Simulation summary

LaIrZn [P-6m2] by DFT (PBEsol) => density of states N(E) averaged over approximately EF ± 0.2 eV 0.462 states/eV per atom, average Fermi velocity 4.219 10⁵ m/s, elastic modulus C11 144.3 GPa, elastic modulus C12 149.3 GPa, elastic modulus C13 67.21 GPa, elastic modulus C33 110.1 GPa
V₂Nb₃Te₄ [Cm] by DFT (PBEsol) => density of states N(E) averaged over approximately EF ± 0.2 eV 0.755 states/eV per atom
HfSe₂ [R-3m], same cell size and shape as TiSe₂ by DFT (r2SCAN) => density of states N(E) averaged over approximately EF ± 0.2 eV 0.107 states/eV per atom
Nb2Pd [I4/mcm] by BEEF-vdW (remark: doubtful: the average over energy may be far from the value at the Fermi level itself, and can even change the other way) => density of states N(E) averaged over approximately EF ± 0.2 eV 1.139 states/eV per atom
InZnBa [C2/m], (010) facet, 5.0 Å thick by DFT (r2SCAN) => density of states N(E) averaged over approximately EF ± 0.2 eV 0.786 states/eV per atom
Ru₅Nb [Cmmm], same cell size and shape as NbNi₅ by DFT (PBEsol) => density of states N(E) averaged over approximately EF ± 0.2 eV 0.789 states/eV per atom
Ta5Pt [C2/m], (110) surface, 9.5 Å film by BEEF-vdW => density of states N(E) averaged over approximately EF ± 0.2 eV 0.807 states/eV per atom
RuSc₆Se₂ [P-62m] by DFT (PBEsol) => density of states N(E) averaged over approximately EF ± 0.2 eV 0.985 states/eV per atom
LuAu4 [I4/m], (101) surface, 10.5 Å film by DFT (PBEsol) => density of states N(E) averaged over approximately EF ± 0.2 eV 0.381 states/eV per atom
Ag3Sn [P63/mmc], -1.6% biaxial strain in the (10-10) plane by DFT (PBEsol) (remark: doubtful) => density of states N(E) averaged over approximately EF ± 0.2 eV 0.264 states/eV per atom
RhWTa₂ [Fm-3m] by DFT (r2SCAN) => density of states N(E) averaged over approximately EF ± 0.2 eV 0.872 states/eV per atom, average Fermi velocity 3.782 10⁵ m/s
La3Cu2Zn4 [C2/m] by r²SCAN+SOC => density of states N(E) averaged over approximately EF ± 0.2 eV 0.799 states/eV per atom
AlNiGe [F-43m], P = 8 GPa by DFT-LDA => density of states N(E) averaged over approximately EF ± 0.2 eV 0.316 states/eV per atom, average Fermi velocity 9.351 10⁵ m/s
FeLa₂Te [R-3m], same cell size and shape as La₂GaTe by PBEsol+SOC => density of states N(E) averaged over approximately EF ± 0.2 eV 1.670 states/eV per atom, maximum atom-resolved spin moment 2.166 Bohr magnetons, highest atom-resolved orbital moment mL in absolute value 0.119 Bohr magnetons
Sc₅AsSe₅ [C2/m], (100) facet, 17.1 Å thick by N12 => density of states N(E) averaged over approximately EF ± 0.2 eV 0.448 states/eV per atom
AlB2-type TaB₂, ε_[0001] = -1.5%, uniaxial by DFT-LDA => density of states N(E) averaged over approximately EF ± 0.2 eV 0.316 states/eV per atom, average Fermi velocity 9.028 10⁵ m/s
IrSi [Pmmn] by vdW-DF-cx => density of states N(E) averaged over approximately EF ± 0.2 eV 0.441 states/eV per atom, average Fermi velocity 5.283 10⁵ m/s
CrB-type YGe by r²SCAN+D3(BJ)+SOC => density of states N(E) averaged over approximately EF ± 0.2 eV 0.449 states/eV per atom, average Fermi velocity 5.018 10⁵ m/s
PdRh₂La₂ [P4/mbm] by rev-vdW-DF2 => density of states N(E) averaged over approximately EF ± 0.2 eV 0.473 states/eV per atom
InTe [Fm-3m] by HSE03 => density of states N(E) averaged over approximately EF ± 0.2 eV 0.457 states/eV per atom, average Fermi velocity 10.07 10⁵ m/s
TiB [Cmcm] by DFT-LDA => density of states N(E) averaged over approximately EF ± 0.2 eV 0.552 states/eV per atom, average Fermi velocity 3.586 10⁵ m/s
Ta₇Ti [P4/mmm] by DFT (r2SCAN) => density of states N(E) averaged over approximately EF ± 0.2 eV 1.446 states/eV per atom
SnInCu [P4mm], P = 1 GPa by WC => density of states N(E) averaged over approximately EF ± 0.2 eV 0.409 states/eV per atom
SrMgCu4Sn2 [R-3m] by WC => density of states N(E) averaged over approximately EF ± 0.2 eV 0.301 states/eV per atom
AuPd₂Ca₄ [R-3m], (0001) facet, 8.1 Å thick by WC => density of states N(E) averaged over approximately EF ± 0.2 eV 0.641 states/eV per atom
AgSb₃ [P4/mmm], same cell size and shape as AgIn₃ by hybrid DFT (HSE06) => density of states N(E) averaged over approximately EF ± 0.2 eV 0.430 states/eV per atom, average Fermi velocity 9.527 10⁵ m/s
RhNiAl2 [Cmmm] by DFT-LDA => density of states N(E) averaged over approximately EF ± 0.2 eV 0.529 states/eV per atom, average Fermi velocity 5.115 10⁵ m/s
Ni₆CuNb [Cmmm], (001) plane strained biaxially by -3% by DFT (r2SCAN) => density of states N(E) averaged over approximately EF ± 0.2 eV 0.935 states/eV per atom, energy relative to the unstrained structure 22.98 meV per atom, average in-plane stress (tensile positive) -10.92 GPa
VMo2 [P21/m], (010) surface, 10.9 Å film by DFT (r2SCAN) => density of states N(E) averaged over approximately EF ± 0.2 eV 0.827 states/eV per atom
Cr₂W, slab cut parallel to the (10-10) plane, ~8 Å thick, outermost Cr replaced by Mo by SOGGA => density of states N(E) averaged over approximately EF ± 0.2 eV 1.202 states/eV per atom
Sc₂O [I4₁/amd] by hybrid DFT (HSE06) => density of states N(E) averaged over approximately EF ± 0.2 eV 0.273 states/eV per atom
NiMo [P4/mmm], same cell size and shape as MoIr by hybrid DFT (HSE06) (remark: doubtful: the cells may be in different spin or electronic states, so their differences needn't come from the stated change) => density of states N(E) averaged over approximately EF ± 0.2 eV 0.544 states/eV per atom